Compound & Space group & Case & Theory & Remark & Result \\
\hline
Bi$_{2}$BrISe$_{2}$ & #6 & - & HSE06+D3 & - & minimum first-shell distance around I 3.228 Å; longest I bond length in the first coordination shell 3.302 Å \\
Ag$_{2}$BaSbSe$_{4}$ & #23 & - & DFT-HSE06 & - & size of the largest magnetic moment inside any selenium atomic sphere 0.13 Bohr magnetons \\
ordered Si$_{0.5}$Ge$_{0.5}$O$_{2}$ & #30 & - & MACE-MPA-0+D3(BJ) (machine-learned potential) & - & volume per atom 9 Å^3/atom \\
Al$_{4}$Au$_{8}$Y & #139 & - & DFT-r2SCAN & - & root mean square Fermi velocity 7.00 10⁵ m/s; ω$_{p}$ (E ∥ a) 4.62 eV; plasma frequency ω$_{p}$ along b 4.62 eV; plasma frequency ω$_{p}$ along c 5.92 eV \\
Al$_{2}$SeTe$_{2}$ & #44 & - & r2SCAN+rVV10 & - & rms displacement of Se along the a axis at 298 K 0.161 Å; root mean square displacement (RMSD) of Se along the crystallographic b axis at 298 K 0.110 Å; rms thermal displacement of Se atoms parallel to c at 298 K 0.105 Å \\
C10H4Cl2N2S & P-1 & - & r2SCAN+rVV10 shifted to the HSE06 gap & - & calculated absorption edge offset above E$_{g}$ 0.00 eV; coefficient of direct absorption for 589 nm light 0.00 per μm; ideal solar cell efficiency η (thickness L = 0.5 μm, direct absorption) 19.1 % \\
Cu$_{2}$InSc & #194 & - & DFT-r2SCAN & - & 3d-projected local density of states at the Fermi level per eV per scandium atom 1.17; 3d-projected local density of states at the Fermi level per eV per copper atom 0.13; 5s-projected local density of states at the Fermi level per eV per indium atom 0.019; 5p-projected local density of states at the Fermi level per eV per indium atom 0.51 \\
NiMnFeNbO6 & R3 & - & r2SCAN+rVV10 & - & bulk elastic modulus 179 GPa \\
a-Si$_{0.86}$Mg$_{0.14}$O$_{1.423}$N$_{0.291}$ & - & - & DFT-HSE06 & a learned potential made the glass & calculated bandgap with tail states 4.563 eV \\
body-centered tetragonal In(001) deposited on cubic Lu$_{2}$O$_{3}$(100) & - & - & r2SCAN+rVV10 & - & smallest cross-interface atomic separation 2.16 Å; interface dipole potential 2.28 eV \\
AsBa$_{4}$Se$_{3}$ & #139 & - & r2SCAN+rVV10 & - & formation enthalpy -2.0 eV per atom \\
Ti2MoIr & Fm-3m & (331) surface & DFT-r2SCAN & - & γ$_{surf}$ 2.9 J/m^2 \\
As$_{2}$MnPdSr & #119 & - & DFT-r2SCAN & - & stiffness coefficient c$_{11}$ 127 GPa; stiffness coefficient c$_{12}$ 33.4 GPa; stiffness coefficient c$_{13}$ 50.2 GPa; stiffness coefficient c$_{33}$ 60.8 GPa; stiffness coefficient c$_{44}$ 25.4 GPa; stiffness coefficient c$_{66}$ 28.2 GPa \\
CuPtS$_{4}$ & #15 & - & r2SCAN+rVV10 & - & DOS at the Fermi level 0.20 per eV per atom \\
ZnSe(110)–TiSi$_{2}$ interface & - & - & DFT-r2SCAN & - & energy per unit interface area 1.01 J/m^2 \\
Mo$_{5}$Nb$_{3}$ & #44 & - & DFT-r2SCAN & - & product of resistivity and electron mean free path along the least favourable axis 11.6 ×10⁻¹⁶ Ω m² \\